## triclinic C22H16Cl4CuS18 (P-1)
r²SCAN+rVV10 results
electron density of states mass: 8.0 m_e
effective density of conduction states at 300 K: 5.7e+20 per cm³
distance to the next conduction band of its spin: 0.35 eV
distance to the conduction bottom of the other spin: 0.01 eV
hole mass: 14 m_e
hole density of states mass: 8.4 m_e

## rhombohedral Ni3Co (R-3m), (10-11) surface, top layer half a plane of Ni, then Ni and Co
r2SCAN meta-GGA results
outer atoms move out from slab middle (Ni): -0.12 Å

## monoclinic TaSn2Se4Te2 (C2/m)
rVV10 results
volume: 28.3 Å³ per atom

## monoclinic TiGe2O6 (C2/c), aluminum on the titanium site, in the growth regime where the defect forms most readily
r²SCAN with HSE06 band edges results
formation energy with Fermi level at valence band top (charge -1): 3.32 eV

## monoclinic Ta2LaSrO3N3 (Cm)
HSE06 hybrid DFT results
calculated least direct gap: 2.30 eV
calculated band gap with spin-orbit coupling: 2.22 eV
density: 8.52 g/cm³
energy above competing phases: -1 meV/atom

## rhombohedral NbCe4O10 (R-3m)
r²SCAN+U results
absorption of a small sphere in water (400 to 700 nm): 2.4 μm²/μm³
absorption of a small sphere in water (700 to 1350 nm): 0.42 μm²/μm³

## Sc2ZrZn (P4/mmm)
r2SCAN meta-GGA results
mean Bader basin volume (Sc): 13.7 Å³
mean Bader basin volume (Zr): 31.6 Å³
mean Bader basin volume (Zn): 25.9 Å³

## rhombohedral Ba3SbO6 (R-3)
r2SCAN meta-GGA results
Curie temperature: 85 K
mean field temperature: 135 K
Curie Weiss temperature: 135 K
magnon bandwidth: 594 meV